Computed values

Task: estimate the r²SCAN result for the B2O3/GaSb interface (remark: a learned potential made the glass; this method failed its lab check).
Answer: mass density of the insulator 1.553 g/cc and gate dielectric optical permittivity ε_opt 1.930

Q: What does r²SCAN give for amorphous Ta0.8Hf0.2O2.4 on 4H-SiC (remark: a learned potential made the glass)?
A: The mass density of the insulator is 7.21 g/cc and the gate dielectric optical permittivity ε_opt is 3.86.

Q: What does r²SCAN give for the Sm0.6Ta0.4O1.9/InP interface (remark: a learned potential made the glass; this method failed its lab check)?
A: The mass density of the insulator is 7.444 g/cc and the gate dielectric optical permittivity ε_opt is 3.961.

Q: What does r²SCAN give for amorphous Ta0.8Ge0.2O2.4 on 4H-SiC (remark: a learned potential made the glass)?
A: The mass density of the insulator is 6.350 g/cc and the gate dielectric optical permittivity ε_opt is 3.701.

Task: estimate the r²SCAN result for amorphous Sc0.6Ti0.4O1.7 on GaN (remark: a learned potential made the glass).
Answer: mass density of the insulator 3.516 g/cc and gate dielectric optical permittivity ε_opt 4.293

Q: What does r²SCAN give for the Be0.5Hf0.5O0.91N0.39/Si interface (remark: a learned potential made the glass; this method failed its lab check)?
A: The mass density of the insulator is 7.289 g/cc and the gate dielectric optical permittivity ε_opt is 4.401.

Task: estimate the r²SCAN result for the Hf0.9Be0.1O1.9/monolayer MoSe2 interface (remark: a learned potential made the glass; this method failed its lab check).
Answer: mass density of the insulator 8.677 g/cc and gate dielectric optical permittivity ε_opt 4.066